## monoclinic Rh3Pt4Zn2 [#12]
r2SCAN meta-GGA results
elastic constant (C46): 3.9 GPa

## RbPbBr3 [Cmcm]
r2SCAN+rVV10 results
electron density of states mass: 1.0 m_e
effective density of conduction states at 300 K: 2.5e+19 per cm³
distance to the next conduction band: 0.00 eV
hole mass: 0.73 m_e
hole density of states mass: 1.2 m_e
effective density of valence states at 300 K: 3.3e+19 per cm³

## monoclinic CrTi2(PO4)3 [#15]
r2SCAN+U results
field gradient Vzz (Cr): 10.3 ×10²¹ V/m²
field gradient's asymmetry (Cr): 0.38
quadrupole coupling size (Cr): 37.4 MHz
highest NQR line (Cr): 19.1 MHz
field gradient Vzz (Ti): -4.59 ×10²¹ V/m²
field gradient's asymmetry (Ti): 0.33

## monoclinic WMo2Ge3Si3 [#8], point defect Nb_Mo (next to 6 Ge and 4 Si), 1 out of 6
HSE06 hybrid DFT results
density of states within about 0.4 eV of the Fermi level: 0.161 states/eV per atom

## MAX-phase V2GaC, point defect Ag_Ga, 1 out of 8
r2SCAN meta-GGA results
lattice constant a: 2.920 Å
lattice constant c: 12.90 Å
mean distance from the doped site to its 12 nearest neighbours: 2.841 Å
change in volume per atom: 1.078 %

## triclinic C12H11N5O6S [#2]
r2SCAN+rVV10 results
volume: 9.6 Å³ per atom

## tetragonal Ta2V [#129]
r2SCAN meta-GGA results
remark: without LO-TO splitting
highest zone-center phonon: 228 cm⁻¹

## monoclinic Sc2At3 [#12]
r2SCAN+rVV10 results
mean Bader charge (Sc): 0.98 e
mean Bader charge (At): -0.65 e